First-principles data

We ran r2SCAN on a monoclinic SrO2(010) slab (C2/c) (film thickness 7.6 Å) and found that its surface EA is 1.1 eV.